Simulation summary

DFT-r2SCAN gives orthorhombic Cs$_3$H$_2$F in Fmmm a static permittivity of 9.4. HSE06+BSE gives CaH2 in Fm-3m a binding energy of the lowest direct exciton of 0.531 eV, a reflectance at 589 nm of 14.74 % and a refractive index at 589 nm of 2.247. DFT-r2SCAN predicts that LiGaGe-type LiZnSb has a volume of 20.2 Å³/atom. DFT-r2SCAN gives tetragonal lanthanum gallium germanide (La$_4$GaGe$_2$) in I$\bar{4}$2d a quadrupole coupling size (Ga) of 3.07 MHz, a highest NQR line (Ga) of 1.53 MHz, a field gradient Vzz (Ge) of -3.12 ×10²¹ V/m², a field gradient's asymmetry (Ge) of 0.63, a quadrupole coupling size (Ge) of 14.8 MHz and a highest NQR line (Ge) of 2.38 MHz. r2SCAN with HSE06 band edges predicts that a hydrogen vacancy defect (VH) in triclinic K$_3$Ge(OH)S$_3$·H$_2$O in P$\bar{1}$ (2i position, fractional coordinates 0.36, 0.08, 0.38) has a relaxation energy (electron capture at charge 0) of 0.87 eV, a mean phonon energy (electron capture at charge 0) of 43 meV, a lower bound on the Huang Rhys factor (electron capture at charge 0) of 20.2, a classical barrier to nonradiative capture (electron capture at charge 0) of 1.70 eV and an emission peak if radiative (electron capture at charge 0) of 2.44 eV. DFT (LDA) gives a sodium atom occupying a zirconium lattice site (NaZr) (8-fold site) in tetragonal Zr$_3$GeO$_8$ in I$\bar{4}$2m (1 out of 6) a net spin moment of the cell of 2.997 μB and a largest spin moment on one atom of 0.450 μB. DFT-r2SCAN predicts that monoclinic Ti$_2$O(PO$_4$)$_2$·H$_2$O in P2$_1$ has an electrons per atom (filled shells, O 2p) of 5.0 and a band centre from the valence band top (filled shells, O 2p) of -2.85 eV. DFT-r2SCAN gives Mg3HfPt12 in P4/mmm an interband ε2 (0.5 eV) of 62, an interband ε2 (0.75 eV) of 47, an interband ε2 (1 eV) of 34, an interband ε2 (1.25 eV) of 30, an interband ε2 (1.5 eV) of 27 and an interband ε2 (2 eV) of 26. DFT-PBEsol gives U2Rh2Sn in P4/mbm (+1.5% biaxial strain in the (001) plane) a volume of 19.9 Å³/atom. SevenNet-0 (machine-learned potential) gives the tetragonal intermetallic CuAl$_5$ (101) surface in P4/mmm (8.2 Å thick film) a surface energy of 0.68 J/m2. DFT-PBEsol predicts that trigonal TlCuBrI in P3m1 (remark: without LO-TO splitting) has a top optical phonon of 152 cm-1. DFT-r2SCAN predicts that zinc-blende GeSi in F-43m has a band edge's slope at 300 K (conduction edge at a fixed lattice) of -0.14 meV/K, a band edge's zero point shift (conduction edge at a fixed lattice) of -28 meV and a band edge's shift at 300 K (conduction edge at a fixed lattice) of -55 meV. DFT-r2SCAN gives Cs2InSb in P21/m (+0.5% uniaxial strain along [010]) (remark: doubtful) a mean electron mass of 1.03 m_e. r2SCAN+rVV10 predicts that trigonal NbVCTe$_2$ in P3m1 has a mean Bader charge (Nb) of 1.47 e, a mean Bader charge (V) of 1.31 e, a mean Bader charge (C) of -1.83 e and a mean Bader charge (Te) of -0.47 e. r2SCAN+rVV10 gives Ca4SbBr5 in C2/m a bulk modulus of 23 GPa. r2SCAN + SOC predicts that BaPd2As2 in P4/mmm (remark: The undoped crystal's own electrons and holes change the coefficient by 10 μV/K or more up to 10²¹ per cm³ at 300 K, up to 10²¹ at 600 K and up to 10²¹ at 900 K, and the second set's often at heavier doping and lower temperature too. Those values, of which some even have their sign reversed, hang on the overlap, and on giving electrons and holes the same relaxation time. r2SCAN can close a real gap) has a undoped conductivity over relaxation time (a, 300 K) of 440 ×10¹⁸ per Ω m s, a undoped conductivity over relaxation time (a, 600 K) of 440 ×10¹⁸ per Ω m s, a undoped conductivity over relaxation time (a, 900 K) of 430 ×10¹⁸ per Ω m s, a undoped conductivity over relaxation time (c, 300 K) of 200 ×10¹⁸ per Ω m s, a undoped conductivity over relaxation time (c, 600 K) of 210 ×10¹⁸ per Ω m s and a undoped conductivity over relaxation time (c, 900 K) of 220 ×10¹⁸ per Ω m s. r2SCAN+rVV10 gives orthorhombic potassium niobium thallium arsenide (K$_6$NbTlAs$_4$) in Pnma a calculated band gap of 1.49 eV. r2SCAN+U predicts that orthorhombic silver copper cobalt fluoride (AgCuCo$_2$F$_8$) in Cmmm has an energy of formation of -1.95 eV/atom. DFT-r2SCAN gives orthorhombic HfSiC$_2$ in Pmn2$_1$ a volume of 11.5 Å³/atom. r2SCAN+rVV10 predicts that orthorhombic calcium gallium antimonide (Ca$_3$GaSb$_3$) in Pnma has an electrons per atom (filled shells, Ga 4s) of 1.2, a band centre from the Fermi level (filled shells, Ga 4s) of -7.36 eV, an electrons per atom (filled shells, Ga 4p) of 2.2, an electrons per atom (filled shells, Sb 5s) of 1.7, a band centre from the Fermi level (filled shells, Sb 5s) of -9.13 eV and an electrons per atom (filled shells, Sb 5p) of 4.4. r2SCAN with HSE06 band edges predicts that a phosphorus self-interstitial ($\mathrm{P_{i}}$) in chalcopyrite ZnSnP$_2$ in I$\bar{4}$2d has a zero phonon line (electron capture at charge +1) of 1.01 eV and a relaxation energy (electron capture at charge +1) of 0.97 eV. r2SCAN+rVV10 with HSE06 band edges gives the tetragonal Ba$_4$As$_2$O(110)/monoclinic Ba$_2$Bi$_2$O$_5$(10$\bar{1}$) heterojunction a valence offset (film less substrate) of 2.33 eV and a conduction offset (film less substrate) of 0.734 eV. r2SCAN+U predicts that tetragonal BiNiSbO$_6$ in P4$_2$nm has a sizes of spin moments (with spin-orbit coupling, Ni) of 1.71 μB. DFT-HSE06 predicts that the (100) surface of wurtzite-derived Mg2SbN3 in Cmc21 (ending in Mg over N, from the bulk band edges) has a surface electron affinity of 2.81 eV. r2SCAN+rVV10 predicts that C10H24CdCl2N4S2 in P-1 has a gap slope with pressure of 51.6 meV/GPa, a calculated gap slope with log volume of -0.77 eV, a calculated least direct gap slope with log volume of -0.84 eV and a hydrostatic bulk modulus of 14.8 GPa. DFT-r2SCAN predicts that a (010)-oriented surface of orthorhombic scandium telluride (Sc$_2$Te$_3$) in Immm (11.5 Å thick film) has a surface electron affinity of 4.46 eV. r2SCAN+rVV10 gives monoclinic Cs$_4$HBr$_2$Cl in P2/m an energy of formation of -1.64 eV/atom. r2SCANh, of the electrons alone, at long wavelengths gives Hf2ON2 in P1 a birefringence of 0.044 and a refractive index of 2.475. DFT-r2SCAN gives Ca8AgSn2 in C2/m a mean Bader charge (Ca) of 1.16 e, a mean Bader charge (Ag) of -3.58 e and a mean Bader charge (Sn) of -2.84 e. DFT-r2SCAN gives monoclinic titanium manganese germanide (Ti$_5$Mn$_3$Ge$_4$) in C2/m (remark: doubtful) an energy of formation of -0.55 eV/atom. DFT-r2SCAN predicts that tetragonal cadmium sulfide (CdS) in P4$_2$/mnm (-3.6% strain along the [110] axis, no transverse cell relaxation) has a mean distance to the nearest neighbour of 2.486 Å, a shortest distance from S to its first shell of neighbours of 2.480 Å and a longest distance from S to its first shell of neighbours of 2.560 Å. DFT-r2SCAN gives tetragonal magnesium zinc tungsten nitride (MgZn$_2$WN$_4$) in I$\bar{4}$2m a strongest infrared line of 720 cm-1, a strongest infrared line's intensity of 3303 km/mol, a total infrared intensity of 8048 km/mol and a highest polar longitudinal frequency of 839 cm-1.